formula, symmetry, functional, N(EF) [per eV per atom]
Ag₄AuZn, "Amm2, orthorhombic", r2SCAN, 0.28
Y₂TiPd₃Ga₄, "P-4m2, tetragonal", r2SCAN, 0.62
V₄Mo₃Ir, "P4/mmm, tetragonal", r2SCAN, 0.56
Zr₄PdGa, "I422, tetragonal", r2SCAN, 1.01
CsAuCmTe₃, "Cmcm, orthorhombic", r2SCAN+rVV10, 0.48
MoNi₆Au, "P4/mmm, tetragonal", r2SCAN, 0.45
Sc6AgGa2, P42/mnm, r2SCAN, 0.82
ScNi₂Rh, "P4/mmm, tetragonal", r2SCAN, 0.70
Zr₃TiCo₃, "C2/m, monoclinic", r2SCAN, 0.71
La₂Cu₄AgGa₃, "P-4m2, tetragonal", r2SCAN, 0.56
CaIn₄, "C2/m, monoclinic", r2SCAN, 0.27
FeCoPd₂, "Cm, monoclinic", r2SCAN, 0.50